First-principles data

Er$_2$LaTl (P4/mmm) by DFT (PBEsol) (remark: another spin order may be lower) => total magnetization per formula unit 4.92 μB
Si$_2$TiW$_3$ (C2/c) by DFT (r2SCAN) => total magnetization per formula unit 0.00 μB
Cl$_6$MnTi$_2$ (C2/m) by r2SCAN+U+rVV10 => total magnetization per formula unit 0.00 μB
V2Mo2O11 (P21/c) by DFT (r2SCAN) => total magnetization per formula unit 0.00 μB